First-principles data

K3HoV2O8 [P-3m1]
functional: r2SCAN meta-GGA
B/G: 1.87
longitudinal speed of sound: 4.78 km/s
v$_{t}$: 2.67 km/s
v$_{m}$: 2.97 km/s
T$_{D}$: 350 K
lower limit of lattice thermal conductivity: 0.88 W m-1 K-1